Calculated properties

crystal, space group, case, theory, remark, result
NbTa2B4, Immm, -, DFT (r2SCAN), -, "L* (CIELAB colour) 76; color coordinate a* 2; b* value 1; CIE 1976 a,b chroma 3"
GaIn2Mg7, P3m1, -, DFT (r2SCAN), -, "L* (CIELAB colour) 89; color coordinate a* -2; b* value -2; CIE 1976 a,b chroma 3"
ZrCuKSe3, Cmcm, electron transport, HSE06 + spin-orbit coupling, -, 900 K Seebeck coefficient when doped to 1e+18 carriers per cubic centimeter -483 μV K⁻¹; 900 K Seebeck coefficient when doped to 1e+19 carriers per cubic centimeter -506 μV K⁻¹; 900 K Seebeck coefficient when doped to 1e+20 carriers per cubic centimeter -311 μV K⁻¹; 900 K Seebeck coefficient when doped to 1e+21 carriers per cubic centimeter -112 μV K⁻¹
Zn2Rh3Mo, P4/mmm, -, DFT (r2SCAN), -, enthalpy of formation -0.4 eV/atom
LaRhO3 (lanthanum rhodium oxide), Cmcm, -, DFT (r2SCAN), -, stiffness coefficient c11 387 GPa; stiffness coefficient c12 110 GPa; stiffness coefficient c13 107 GPa; stiffness coefficient c22 244 GPa; stiffness coefficient c23 172 GPa; stiffness coefficient c33 365 GPa
L21 AlCu2Sc, -, "(110) face, 8.7 Å thin film", AM05, -, average DOS within approximately ±0.2 eV of the Fermi level 0.559 states/eV per atom
Ba3Te2O9, R-3c, -, hybrid DFT (HSE06), -, calculated lowest direct bandgap 4.51 eV; calculated Eg (with SOC) 4.52 eV; calculated smallest direct gap including spin–orbit coupling (SOC) 4.52 eV
UOI3, C2/m, -, r2SCAN+rVV10, -, net magnetic moment μ 0.0 Bohr magnetons per atom
B2NP, P-4m2, at p = 8 GPa, DFT (r2SCAN), -, min. optical phonon freq. at Γ (imag. as negative) 427.6 cm^-1
chalcopyrite silver indium ditelluride, -, "Fe_Ag, substituted fraction x = 1/8", hybrid DFT (HSE06), -, calculated occupied-unoccupied gap 0.473 eV; net magnetic moment of the simulation cell (spin only) 3 μB; maximum site-projected spin moment 2.936 μB
amorphous Al3NO3, -, "Al_i, mean of the individual site values", DFT (r2SCAN), the same calculation in HSE06 failed its lab check in oxides; a learned potential made the glass, charge-state transition level (3+/2+) referenced to the VBM 2.40 eV; charge-state transition level (2+/+) referenced to the VBM 2.29 eV; charge-state transition level (3+/+) referenced to the VBM 2.34 eV
CuAgCs2F6, I4/mmm, -, DFT (r2SCAN), -, density of states effective mass for electrons 6.2 m₀; effective conduction band density of states (300 K) 3.8e+20 cm⁻³; spacing of the two lowest conduction bands in the spin channel of the CBM 0.06 eV; effective mass of a hole (m*h) 1.4 m₀; hole density-of-states effective mass 2.8 m₀; hole effective density of states (Nv) at room temperature 1.2e+20 cm⁻³
C14H10O2, P-1, -, r2SCAN+rVV10, -, stiffness coefficient c24 -7.4 GPa; stiffness coefficient c25 0.6 GPa; stiffness coefficient c26 0.9 GPa; stiffness coefficient c34 -2.4 GPa; stiffness coefficient c35 -3.2 GPa; stiffness coefficient c36 1.6 GPa
ordered GaSb0.75As0.25, P-43m, "(100) face, outermost layer half a layer of Sb, subsurface 2 Ga", r2SCAN+rVV10, -, outward relaxation of surface Sb atoms relative to the slab center 0.10 Å
amorphous Al-Hf-Sr-O (cation ratio Al:Hf:Sr = 78:12:10), -, -, r2SCAN+rVV10, a learned potential made the glass; this method failed its lab check; its conductivities tend to be low, Allen-Feldman thermal conductivity at 100 K 0.420 W/(m K); Allen-Feldman thermal conductivity at 150 K 0.636 W/(m K); Allen-Feldman thermal conductivity at 200 K 0.801 W/(m K); Allen-Feldman thermal conductivity at 250 K 0.924 W/(m K); Allen-Feldman thermal conductivity at 400 K 1.13 W/(m K); Allen-Feldman thermal conductivity at 500 K 1.20 W/(m K)
cubic InAs (110)/cubic Rb2PbCl6 (110) interface, -, -, r2SCAN+rVV10, -, work per unit area to separate the interface into two free surfaces 0.798 J m-2; d_min (film–substrate) 2.23 Å; interfacial dipole -1.15 eV